Simulation summary

Calculations on HfPtSi (F-43m) (under biaxial strain of +2.4% in the (001) plane) with PET-OMat-S (machine-learned potential) yield a strain-induced change in total energy of 16.49 meV/atom and an average in-plane stress (tensile positive) of 5.520 GPa.
Calculations on B2 MgY (Pm-3m) (+0.8% uniaxial strain along [110]) with CHGNet 0.3.0 (machine-learned potential) yield a strain-induced change in total energy of 0.132 meV/atom and a uniaxial stress (+ tensile, − compressive) of 0.201 GPa.
Calculations on rock-salt titanium nitride (Fm-3m) (+1% biaxial strain in (110), no Poisson relaxation) with SevenNet-0 (machine-learned potential) yield a strain-induced change in total energy of 4.027 meV/atom and an average in-plane stress (tensile positive) of 6.593 GPa.
With PBE+D3, we obtain for villiaumite (sodium fluoride) ([111] axis strained uniaxially by +1%) a strain-induced change in total energy of 0.211 meV/atom and a uniaxial stress (+ tensile, − compressive) of 0.569 GPa.